{"compound": "ZrSi2(010) (Cmcm) on top of BaS(100) (Fm-3m)", "method": "r²SCAN+rVV10", "smallest cross-interface atomic separation [Å]": 2.69}